Simulation summary

| compound | symmetry | case | theory | remark | result |
|---|---|---|---|---|---|
| ZrPt₂Ni | I4/mmm | - | PBEsol | - | lowest optical phonon at the zone centre (negative if imaginary) 111.3 cm⁻¹ |
| Au4Ag3Sn2 | C2/m | - | MACE-MPA-0 (machine-learned potential) | - | lowest optical phonon at the zone centre (negative if imaginary) 33.83 cm⁻¹ |
| Nb₅Mo | Cmmm | - | MACE-MPA-0 (machine-learned potential) | - | lowest optical phonon at the zone centre (negative if imaginary) 117.2 cm⁻¹ |
| Ti₂CuGe | P4/mmm | lattice fixed to that of Ti₂CuSn | PBEsol | - | lowest optical phonon at the zone centre (negative if imaginary) 107.9 cm⁻¹ |
| ordered AlP₀.₄As₀.₄Sb₀.₂ | Imm2 | at 4 gigapascals | PBEsol | - | lowest optical phonon at the zone centre (negative if imaginary) 50.94 cm⁻¹; mean lattice thermal conductivity at 300 K 19.70 W/(m K); mean lattice thermal conductivity at 300 K with a single isotope of each element 19.81 W/(m K) |
| Si₄C₃Ge | Pmm2 | -1% biaxial strain parallel to (001) | HSE06 | - | lowest optical phonon at the zone centre (negative if imaginary) 140.9 cm⁻¹ |
| Al5C3N | P63mc | - | r2SCAN | - | lowest optical phonon at the zone centre (negative if imaginary) 84.45 cm⁻¹; mean electronic relative permittivity 6.477; long-wavelength refractive index (mean over directions) 2.545 |
| Hg₂Ag₃ | C2/m | - | r2SCAN | - | lowest optical phonon at the zone centre (negative if imaginary) 57.68 cm⁻¹ |
| IrNiSi | P4₂/mmc | - | LDA | - | lowest optical phonon at the zone centre (negative if imaginary) 132.0 cm⁻¹ |
| Al₇Sn₃ | C2/m | - | r2SCAN | - | lowest optical phonon at the zone centre (negative if imaginary) 33.09 cm⁻¹ |
| MgCd₂Zn₄O₇ | Cm | -1% biaxial strain parallel to (001) | r2SCAN | - | lowest optical phonon at the zone centre (negative if imaginary) 46.14 cm⁻¹ |
| TaFe2Rh | I4/mmm | on the lattice of CrFe2Rh | MACE-MPA-0 (machine-learned potential) | - | lowest optical phonon at the zone centre (negative if imaginary) 136.3 cm⁻¹ |
| Pb₂SnS₂Te | P3̄m1 | at 4 gigapascals | PBEsol | - | lowest optical phonon at the zone centre (negative if imaginary) 57.15 cm⁻¹ |
| Cd2BaP2 | I4/mmm | - | r2SCAN | - | lowest optical phonon at the zone centre (negative if imaginary) 44.82 cm⁻¹ |
| Ti₂PdCu | P4/mmm | - | MACE-MPA-0 (machine-learned potential) | doubtful: it relaxed to a cell whose proportions differ from the given one's by over 8% | lowest optical phonon at the zone centre (negative if imaginary) 118.2 cm⁻¹ |
| VIrCo | P6₃/mmc | -1.5% biaxial strain parallel to (0001) | HSE06 | - | lowest optical phonon at the zone centre (negative if imaginary) 142.3 cm⁻¹ |